First-principles data

Formula; Space group; Functional; Volume-normalised absorption cross-section of a small spherical particle in water over 400–700 nm [μm²/μm³]; Volume-normalised absorption cross-section of a small spherical particle in water over 700–1350 nm [μm²/μm³]
HfZrCu; P4/mmm, No. 123; r2SCAN meta-GGA; 13; 4.8
Zn5Al; C2/m; r2SCAN meta-GGA; 7.0; 0.39
BaPt2Zn2; I4/mmm; r2SCAN meta-GGA; 17; 7.4
CaPdGe3; P2/m, No. 10; r2SCAN meta-GGA; 17; 6.4
Pd6Au5Ge; Immm, No. 71; r2SCAN meta-GGA; 21; 4.5
Pt6CuSb; P4/mmm, No. 123; r2SCAN meta-GGA; 10; 2.7
AgZn8Ga2; C2/m, No. 12; r2SCAN meta-GGA; 5.4; 1.9
Y2Bi; I4/mmm; r²SCAN+rVV10; 13; 8.7
Ba3YZn4; P4/mmm, No. 123; r2SCAN meta-GGA; 31; 7.4
ScGa; Cmcm; r2SCAN meta-GGA; 20; 6.5
BaPdAg2In4; R-3m; r2SCAN meta-GGA; 18; 5.1
Sr2In7Si; P-4m2; r2SCAN meta-GGA; 11; 4.3
Sc2NiPt; P4/mmm; r2SCAN meta-GGA; 26; 7.1
Zr3Zn5; Amm2, No. 38; r2SCAN meta-GGA; 14; 4.3
IrCuSn4; I41/amd, No. 141; r2SCAN meta-GGA; 14; 4.0
RuPdZnGa; Pmmm, No. 47; r2SCAN meta-GGA; 16; 5.9
ZrRhZn4; F-43m, No. 216; r2SCAN meta-GGA; 9.1; 2.2
Ba2CuAu3As4; P-4m2, No. 115; r2SCAN meta-GGA; 16; 10